Ba₂LaInS₅ in Cmc2₁, #36, at 600 kelvin
functional: r2SCAN+rVV10
cubic-to-harmonic force ratio in percent at classical thermal displacements: 29
four-phonon percentage of the total scattering rate of heat-carrying phonons: 17
percent of lattice heat conduction due to interband phonon tunneling: 29

ZnMnAlS₄ in Imma, #74, at 300 kelvin
functional: r²SCAN
cubic-to-harmonic force ratio in percent at classical thermal displacements: 19
four-phonon percentage of the total scattering rate of heat-carrying phonons: 5
percent of lattice heat conduction due to interband phonon tunneling: 5

Y4Al2O9 in P21/c, at 600 K
functional: r²SCAN
cubic-to-harmonic force ratio in percent at classical thermal displacements: 20
four-phonon percentage of the total scattering rate of heat-carrying phonons: 17
percent of lattice heat conduction due to interband phonon tunneling: 45

BaMg₂V₂O₈ in I4₁/acd, #142, at 300 kelvin
functional: r²SCAN
cubic-to-harmonic force ratio in percent at classical thermal displacements: 15
four-phonon percentage of the total scattering rate of heat-carrying phonons: 5
percent of lattice heat conduction due to interband phonon tunneling: 23

Cu2Al2SeS3 in C2, at 600 K
functional: r²SCAN
cubic-to-harmonic force ratio in percent at classical thermal displacements: 27
four-phonon percentage of the total scattering rate of heat-carrying phonons: 22
percent of lattice heat conduction due to interband phonon tunneling: 7

BaSe2S in P-421m, at 300 K
functional: r2SCAN+rVV10
cubic-to-harmonic force ratio in percent at classical thermal displacements: 22
four-phonon percentage of the total scattering rate of heat-carrying phonons: 10
percent of lattice heat conduction due to interband phonon tunneling: 7

Na3AsS3 in P213, at 300 K
functional: r²SCAN
cubic-to-harmonic force ratio in percent at classical thermal displacements: 25
four-phonon percentage of the total scattering rate of heat-carrying phonons: 13
percent of lattice heat conduction due to interband phonon tunneling: 38

Cr₂(PO₄)I in P2₁/c, #14, at 300 kelvin
functional: r2SCAN+U
cubic-to-harmonic force ratio in percent at classical thermal displacements: 15
four-phonon percentage of the total scattering rate of heat-carrying phonons: 14
percent of lattice heat conduction due to interband phonon tunneling: 16